Simulation summary

* Sn6Nb5Se16 in C2, monoclinic: r2SCAN+rVV10 total spin moment 0.00 μB/formula unit
* Ti4C3N in R-3m, rhombohedral: r2SCAN total spin moment 0.00 μB/formula unit
* Zn16Si16CSb31 in C2, monoclinic: HSEsol total spin moment 0.00 μB/formula unit
* Mn2Ni4Au2N in I4/mmm, tetragonal: PBEsol+SOC (remark: not the ground state) total spin moment 8.19 μB/formula unit
* Mn2Ni4Zn3 in C2/m, monoclinic: AM05 (remark: another spin order may be lower) total spin moment 7.49 μB/formula unit
* VCrAs4 in Cm: r2SCAN total spin moment 0.00 μB/formula unit
* LiAlW2Si3N8 in Pmma, orthorhombic: r2SCAN total spin moment 0.00 μB/formula unit
* CoAl in Pmmn, orthorhombic: v2-sregTM total spin moment 0.20 μB/formula unit
* D8₈ Mn5Si3: r2SCAN total spin moment 14.02 μB/formula unit
* V2NbCo3 in P4/mmm, tetragonal: r2SCAN (remark: doubtful: it relaxed to a cell whose proportions differ from the given one's by over 8%; another spin order may be lower) total spin moment 5.78 μB/formula unit
* TbBO3 in R-3c, rhombohedral: r2SCAN (remark: 4f moments left out) total spin moment 0.00 μB/formula unit
* NaMnF4 in P21/c, monoclinic: HSE06 total spin moment 4.00 μB/formula unit
* NaScO2 in C2/c, monoclinic: r2SCAN total spin moment 0.00 μB/formula unit
* Pt2NiGa in P4/mmm, tetragonal: LDA total spin moment 0.00 μB/formula unit
* Sc2Mo3O12 in Pbcn, orthorhombic: HSE06 total spin moment 0.00 μB/formula unit
* UPdSn in P63/mmc, hexagonal: HSE06 (remark: other calculations of this phase find no net moment) total spin moment 3.09 μB/formula unit
* BaCu2O2 in I41/amd, tetragonal: r2SCAN total spin moment 0.00 μB/formula unit
* MoSn3S8 in R-3m, rhombohedral: PBE (remark: not the ground state) total spin moment 1.93 μB/formula unit
* Li2PdH2 in I4/mmm, tetragonal: r2SCAN total spin moment 0.00 μB/formula unit
* 2H-VS2 in P63/mmc, hexagonal: r2SCAN+D3(BJ) (remark: other calculations of this phase find no net moment) total spin moment 0.97 μB/formula unit
* PbGe7O16 in P1, triclinic: r2SCAN total spin moment 0.00 μB/formula unit
* YAgS2 in Pnma, orthorhombic: r2SCAN+rVV10 total spin moment 0.00 μB/formula unit
* LaCrCo4 in Immm: PBE (remark: another spin order may be lower) total spin moment 6.97 μB/formula unit
* Fe2PtPd in Pmmm, orthorhombic: rSCAN (remark: another spin order may be lower) total spin moment 6.89 μB/formula unit